DFT results

Crystal & Space group & Functional & Result \\
\hline
YZn$_2$Tl & Cmcm, orthorhombic & DFT (PBEsol) & volume of the conventional unit cell (16 atoms) 320.0 Å³ \\
AlScIn$_2$N$_4$ & P2/m, monoclinic & DFT (PBEsol) & unit cell volume 89.68 Å³; number of formula units Z 1; volume per atom 11.21 Å³ \\